[r2SCAN meta-GGA] RbCeSn2Cl8 [C2/m], 119Sn Mössbauer spectrum: Sn Mössbauer shift δ (w.r.t. CaSnO3 or SnO2) = 3.90 mm/s, quadrupolar splitting for Sn = 1.33 mm/s, Vzz at the Sn nucleus = -15.9 ×10²¹ V/m², tin electric field gradient (EFG) asymmetry parameter = 0.20